DFT results

DFT-PBEsol run on tetragonal Ti₂ZnSn [I4/mmm] finished: volume of the conventional unit cell = 132.8 Å³, number of formula units Z = 2, volume per atom = 16.59 Å³
DFT-r2SCAN run on tetragonal Hf₂Cu₂GeSiSb₂ [P4̄m2] finished: cell volume V (8 atoms) = 146.4 Å³
r²SCAN+rVV10 run on monoclinic Tl₃PmSm₂S₆ [C2/m] finished: cell volume = 647.3 Å³, number of atoms in the cell = 24
MACE-MPA-0 (machine-learned potential) run on orthorhombic HfNb₂IrO₈ [Cmmm] finished: unit cell volume = 290.5 Å³, number of formula units Z = 2, volume per atom = 12.10 Å³
vdW-DF2 run on rhombohedral InAl₃N₃As [R3m] finished: unit cell volume (hexagonal axes) = 369.6 Å³, number of atoms in the cell = 24, volume per atom = 15.40 Å³
DFT-r2SCAN run on SrLaPd5Ge2 [P4/mmm] finished: cell volume V (9 atoms) = 173.6 Å³
DFT-PBE run on trigonal NdCuZnP₂ [P3m1] finished: unit cell volume (Z = 1) = 94.55 Å³
optPBE-vdW run on GeSbSe3 [R-3] finished: volume of the unit cell (hexagonal axes) = 852.5 Å³, number of formula units Z = 6, volume per atom = 28.42 Å³
MACE-MPA-0 (machine-learned potential) run on FeCoNi [P3m1] finished: cell volume V = 33.94 Å³, number of formula units Z = 1
DFT-r2SCAN run on trigonal RbInSbH [P3m1] finished: unit cell volume = 119.6 Å³, number of formula units Z = 1
DFT-PBEsol run on trigonal GaInP₂ [P3m1] finished: unit cell volume = 90.75 Å³, number of formula units Z = 1
r²SCAN+rVV10 run on monoclinic La₃AgSb₂Te₂ [Cc] finished: unit cell volume (Z = 4) = 961.3 Å³
PET-MAD-S 1.6 (machine-learned potential) run on ZnSiAsSb [Cc] finished: conventional cell volume (16 atoms) = 389.6 Å³, volume per atom = 24.35 Å³
DFT-PBEsol run on trigonal ScHfSnN [P3̄m1] finished: volume of the conventional unit cell (Z = 2) = 131.0 Å³
PBE+U run on Sr2CaMn2O7 [Cmcm] finished: unit cell volume (Z = 4) = 588.0 Å³
rVV10 run on trigonal YSiTe₃ [P3̄1m] finished: unit cell volume (Z = 2) = 336.3 Å³
DFT-r2SCAN run on α-MnAs finished: volume of the unit cell (Z = 2) = 69.36 Å³
DFT-r2SCAN run on tetragonal CuTlGe₂P₄ [I4̄] finished: unit cell volume (16 atoms) = 334.7 Å³
DFT (LDA) run on 1T-HfS2 [P-3m1] finished: volume of the unit cell = 61.89 Å³, number of atoms in the cell = 3
DFT-PBEsol run on Li3Sb [Fm-3m] finished: volume of the unit cell (16 atoms) = 275.7 Å³
DFT-PBE run on cubic CsNbO₃ finished: conventional cell volume = 71.18 Å³, number of atoms in the cell = 5
r²SCAN+rVV10 run on trigonal Ca₂PbS₃ [P3̄m1] finished: volume of the unit cell = 144.3 Å³, number of atoms in the cell = 6
r²SCAN+rVV10 run on PuTe2Se [Cmcm] finished: conventional cell volume = 453.0 Å³, number of formula units Z = 4
r²SCAN+D4 run on PBr3Cl6 [P1] finished: unit cell volume = 636.6 Å³, number of formula units Z = 2